First-principles data

With r2SCAN meta-GGA, we obtain for Ti6SiSb2 [#189] a states at the Fermi level per eV per atom of its element (Ti 3d) of 0.56, a states at the Fermi level per eV per atom of its element (Si 3p) of 0.046, a states at the Fermi level per eV per atom of its element (Sb 5s) of 0.003 and a states at the Fermi level per eV per atom of its element (Sb 5p) of 0.039.
With r2SCAN with spin–orbit coupling, we obtain for RbAg3SeS [#12] a valence spin splitting of 0.00 meV, a valence spin splitting coefficient α of 0.00 eV Å, a conduction spin splitting of 0.00 meV and a conduction spin splitting coefficient α of 0.00 eV Å.
Calculations on Mg3Sc2TaN6 [C2/m] with r2SCAN meta-GGA yield a plasma frequency of 2.82 eV, a rms Fermi velocity of 3.44 ×10⁵ m/s, a resistivity times mean free path of 22.3 ×10⁻¹⁶ Ω m², a lowest plasma frequency of 2.36 eV, a highest plasma frequency of 3.02 eV and a resistivity times mean free path along best axis of 20.0 ×10⁻¹⁶ Ω m².
Calculations on Ru on a Ga2AsP(110) substrate with r2SCAN meta-GGA yield an interface energy of 1.34 J/m².
Calculations on Y3Si5(0001)/Si(111) contact with Sb dopant atoms on interfacial Si sites (0.65 × 10¹⁴ atoms per square centimeter) with r2SCAN meta-GGA (remark: the Fermi level reaches a band edge; an idealized interface; this method failed its lab check) yield a shift of the electron barrier (doped less clean) of -0.05 eV.
Calculations on MgPb3SnTe5 [R3m] (R3m order with 21% unlike pairs) with DFT (PBEsol) yield an energy of formation of -0.44 eV per atom.
Calculations on (H3O)2H2P2O6 [Pccn] with r2SCAN+rVV10 shifted to the HSE06 gap yield a refractive index at 589 nm (along a) of 1.56, a refractive index at 589 nm (along b) of 1.57 and a refractive index at 589 nm (along c) of 1.56.
With G0W0 with spin-orbit coupling, we obtain for NaAlGe2P4 [#82] a calculated band gap of 1.67 eV.
Calculations on ScPSe3S [P-1] with r2SCAN+rVV10 yield an electrons per atom (filled shells, Sc 3d) of 1.6, a band centre from the valence band top (filled shells, Sc 3d) of -2.12 eV, an electrons per atom (filled shells, P 3p) of 2.9, an electrons per atom (filled shells, Se 4p) of 4.5, a band centre from the valence band top (filled shells, Se 4p) of -2.13 eV and an electrons per atom (filled shells, S 3p) of 4.6.
Calculations on a vacancy on the hydrogen sublattice (VH) in C20H10BF2N3S4 [#2] (Wyckoff position 2i (0.34, 0.01, 0.49)) with r2SCAN+rVV10 with HSE06 band edges yield an emission width at 300 K (hole capture at charge -1) of 0.60 eV.
Calculations on VCo3Ga2 [#123] with DFT (PBEsol) yield a volume of 11.4 Å³ per atom.
With r2SCAN+U, we obtain for SrMn3(P2O7)2 [#14] (300 K) a frequency below which heat is carried (50%) of 58 cm-1 and a frequency below which heat is carried (90%) of 160 cm-1.
With r2SCAN+rVV10, we obtain for the (011) facet of CuHgSCl [#51] (outermost layer Cl, subsurface HgS2, from the bulk band edges) a surface electron affinity of 4.29 eV.
Calculations on Co6IrPt [P-6m2] with r2SCAN meta-GGA yield a sizes of spin moments (with spin-orbit coupling, Co) of 2.03 μB, a sizes of spin moments (with spin-orbit coupling, Ir) of 0.72 μB, a sizes of spin moments (with spin-orbit coupling, Pt) of 0.42 μB and a net spin moment (with spin-orbit coupling) of 12.43 μB per formula unit.
Calculations on Sc4PtSnO [#63] with r2SCAN meta-GGA yield a reflectance (450 nm) of 43 %, a reflectance (550 nm) of 47 %, a reflectance (633 nm) of 49 % and a reflectance (650 nm) of 48 %.
Calculations on the (010) facet of Ag2GeO3 [#19] (outermost layer O, subsurface O and AgGe) with r2SCAN meta-GGA yield an outer atoms move out from slab middle (O) of -0.03 Å.
Calculations on Mo2Ru3Co3 [#187] with DFT-LDA yield a density of states within about 0.4 eV of the Fermi level of 0.980 states/eV per atom.
With r2SCAN meta-GGA, we obtain for La8Ir5Pd [#82] a nearest neighbours (La–Ir) of 2.83 Å and a nearest neighbours (La–Pd) of 2.95 Å.
Calculations on wurtz-stannite Ag2CdGeS4 with HSE06 with spin–orbit coupling yield a undoped conductivity over relaxation time (a, 900 K) of 0.00012 ×10¹⁸ per Ω m s, a undoped conductivity over relaxation time (b, 900 K) of 9e-05 ×10¹⁸ per Ω m s and a undoped conductivity over relaxation time (c, 900 K) of 9.4e-05 ×10¹⁸ per Ω m s.
With r2SCAN meta-GGA, we obtain for YAu6Sn [#12] a bulk modulus of 109 GPa.
With r2SCAN+rVV10, we obtain for CrMo2Te4Se2 [#160] a states at the Fermi level of 0.25 per eV per atom.
With r2SCAN+rVV10 with HSE06 band edges, we obtain for a vacancy on the selenium sublattice (VSe) in ordered Sb2Se0.75S2.25 [#2] (Wyckoff position 2i (0.27, 0.3, 0.29)) (remark: further charges may be stable) a zero phonon line (electron capture at charge +1) of 0.87 eV, a relaxation energy (electron capture at charge +1) of 0.62 eV, a mean phonon energy (electron capture at charge +1) of 14 meV, a lower bound on the Huang Rhys factor (electron capture at charge +1) of 44.9 and a classical barrier to nonradiative capture (electron capture at charge +1) of 0.03 eV.
Calculations on YSe2 [#14] with HSE06 with spin–orbit coupling yield a undoped conductivity over relaxation time (third, 300 K) of 3.2e-05 ×10¹⁸ per Ω m s, a undoped conductivity over relaxation time (third, 600 K) of 0.014 ×10¹⁸ per Ω m s and a undoped conductivity over relaxation time (third, 900 K) of 0.12 ×10¹⁸ per Ω m s.
With r2SCAN+D3(BJ), we obtain for PN2F5 [P1] a volume of 14.9 Å³ per atom.